Simulation summary

At the r²SCAN+U+rVV10 level, K2MoO3(C2O4)·H2O (P2_1/c, No. 14) shows an energy separation ΔE to the next valence band of 0.00 eV. According to r²SCAN+rVV10, Fr2SiS3 (C2/m) has an energy separation ΔE to the next valence band of 0.00 eV. According to r²SCAN, La3CsF10 (Fm-3m, No. 225) has an energy separation ΔE to the next valence band of 0.00 eV. According to r²SCAN+rVV10, SrCa4Te5 (I4/mmm) has an energy separation ΔE to the next valence band of 0.00 eV. According to r²SCAN+rVV10, SnInKCl4 (I4mm, No. 107) has an energy separation ΔE to the next valence band of 2.20 eV. According to r²SCAN, Na3LiSe2 (P-4m2) has an energy separation ΔE to the next valence band of 0.00 eV. According to r²SCAN, CuCa4P3 (P6_3/mmc, No. 194) has an energy separation ΔE to the next valence band of 0.00 eV. According to r²SCAN, InVO8Se2 (Pm, No. 6) has an energy separation ΔE to the next valence band of 0.10 eV.